Computed values

RuCoZnSi (space group F$\bar{4}$3m)
functional: DFT-PBEsol
unit cell volume: 188.1 Å³
number of formula units Z: 4
volume per atom: 11.75 Å³

K$_{4}$SeS$_{5}$ (space group Cm)
functional: DFT (r2SCAN)
cell volume (20 atoms): 553.6 Å³

FrK$_{3}$I$_{4}$ (space group Cmmm)
functional: DFT-PBEsol
unit cell volume: 754.3 Å³
number of atoms in the cell: 16

BaAl$_{2}$HfO$_{6}$ (space group P4/mmm)
functional: DFT-PBEsol
unit cell volume (10 atoms): 104.2 Å³
volume per atom: 10.42 Å³

α-SrSiO$_{3}$ (space group C2/c)
functional: B3LYP
cell volume V: 918.6 Å³
number of atoms in the cell: 60
volume per atom: 15.31 Å³

HgTe (space group F$\bar{4}$3m)
functional: DFT-PBEsol
unit cell volume: 276.4 Å³
number of atoms in the cell: 8

scottyite (BaCu$_{2}$Si$_{2}$O$_{7}$)
functional: DFT (r2SCAN)
conventional cell volume: 625.0 Å³
number of atoms in the cell: 48

Zr$_{6}$RuO (space group P$\bar{1}$)
functional: DFT (r2SCAN)
unit cell volume: 153.4 Å³
number of atoms in the cell: 8

Se (space group P3$_{1}$21)
functional: DFT-PBE
remark: doubtful: it relaxed to a cell whose proportions differ from the given one's by over 8%
unit cell volume (3 atoms): 84.49 Å³
volume per atom: 28.16 Å³

Ba8Sr8Ca7GdMo8O47N (space group P1)
functional: DFT (r2SCAN)
volume of the conventional unit cell: 1150 Å³
number of formula units Z: 1

SnVS$_{2}$Se$_{2}$ (space group P$\bar{6}$m2)
functional: PBE+D3(BJ)
unit cell volume: 122.7 Å³
number of atoms in the cell: 6

CoNi$_{3}$ (space group I4/mmm)
functional: DFT (r2SCAN)
unit-cell volume (8 atoms): 84.38 Å³

AlSCl (space group P3m1)
functional: DFT (LDA)
cell volume: 65.73 Å³
number of formula units Z: 1

Tl$_{2}$CuRhCl$_{6}$ (space group I4/m)
functional: r2SCAN+rVV10
unit-cell volume: 445.8 Å³
number of atoms in the cell: 20

TaMoN (space group P4/nmm)
functional: HISS+SOC
unit-cell volume (6 atoms): 72.46 Å³

Rb2AgMnCl6 (space group I4/mmm)
functional: DFT-PBE
volume of the conventional unit cell: 548.8 Å³
number of formula units Z: 2

LiBiZr$_{2}$O$_{6}$ (space group P4/mmm)
functional: DFT (r2SCAN)
unit cell volume (Z = 1): 138.1 Å³
volume per atom: 13.81 Å³

LiCu$_{2}$P$_{2}$ (space group I4/mmm)
functional: MACE-MPA-0 (machine-learned potential)
cell volume: 145.6 Å³
number of atoms in the cell: 10

Ru$_{3}$Cu$_{2}$Co$_{2}$ (space group C2/m)
functional: MACE-MPA-0 (machine-learned potential)
unit cell volume (Z = 2): 176.7 Å³

SrPdZn2 (space group Cmcm)
functional: DFT (r2SCAN)
unit-cell volume: 345.9 Å³
number of formula units Z: 4

Sm2YIn3Te6 (space group C2/m)
functional: r2SCAN+rVV10
volume of the conventional unit cell (Z = 2): 811.7 Å³

Pt$_{2}$CuAl$_{3}$ (space group P$\bar{3}$m1)
functional: EAM (force field)
unit-cell volume: 86.80 Å³
number of formula units Z: 1
volume per atom: 14.47 Å³

Rb2WO4 (space group C2/m)
functional: DFT (r2SCAN)
unit cell volume (Z = 4): 572.3 Å³

PdAuIn4 (space group P4/mmm)
functional: HSEsol
volume of the conventional unit cell: 131.6 Å³
number of atoms in the cell: 6